Simulation summary

Task: estimate the r2SCAN result for B2 potassium chloride.
Answer: computed direct gap Eg^dir 6.03 eV
Measurements on KCl (Fm-3m) find a band gap of 8.4 eV (direct).

Task: estimate the r2SCAN result for Hf5CuSb2 (I4/mcm).
Answer: theoretical density 12.22 g/cm3, cohesive energy (E_coh) 5.55 eV/atom and DOS at the Fermi level 0.77 per eV per atom

Q: What does r2SCAN give for EuWC2 (Pnma)?
A: The G is 86 GPa and the Young's modulus E is 215 GPa.

Q: What does PBEsol give for BaRu2P2 (I4/mmm)?
A: The phonon-limited electrical resistivity at 300 K in the lowest-resistivity direction is 18.21 μΩ-cm, the ρ_max/ρ_min over crystal directions is 1.28, the phonon-limited electrical resistivity at 77 K from the Ziman formula is 2.71 μΩ-cm, the temperature coefficient of resistivity (TCR) due to electron-phonon scattering at 300 K is 0.39 % per K, the electron mean free time in the Drude model at 300 K is 21.9 fs and the PBEsol plasma energy is 3.38 eV.

Task: estimate the r2SCAN+D4 result for SiHBr (C2/m).
Answer: ΔHf -0.34 eV/atom

Q: What does HSE06 give for Hg2IBr3 (Pmc2_1)?
A: The computed bandgap is 3.09 eV.

Q: What does PBE give for MoSi2-type HfPd2?
A: The volume per atom is 17.2 Å³/atom.

Q: What does PBE give for Ca2LuRh2 (Immm)?
A: The net magnetic moment μ is 0.00 μ_B/atom.